Calculated properties

Au3Cu2In (Cmmm) was studied in r2SCAN, where its PDOS(E_F) of copper 3d orbitals per eV per atom of Cu equals 0.11, its PDOS(E_F) of gold 5d orbitals per eV per atom of Au equals 0.086, its PDOS(E_F) of indium 5s orbitals per eV per atom of In equals 0.14 and its PDOS(E_F) of indium 5p orbitals per eV per atom of In equals 0.38.